Calculated properties

MACE-MPA-0 (machine-learned potential) run on WTiC (R3m, No. 160) (remark: doubtful: the cell is unstable against strain in DFT) finished: shear modulus (Hill average) = 37.80 GPa, Young's modulus (Hill average) = 107.1 GPa, elastic constant C11 = 382.6 GPa, elastic constant C12 = 168.1 GPa, elastic constant C13 = 133.0 GPa, elastic constant C33 = 320.8 GPa
PET-OMAD-S (machine-learned potential) run on chalcopyrite GaCuTe2 (I-42d, No. 122) finished: shear modulus (Hill average) = 22.43 GPa, Young's modulus (Hill average) = 58.99 GPa, elastic constant C11 = 71.35 GPa, elastic constant C12 = 44.30 GPa, elastic constant C13 = 43.94 GPa, elastic constant C33 = 71.36 GPa [experiment: Young's modulus = 60.4 GPa (chalcopyrite, ultrasound)]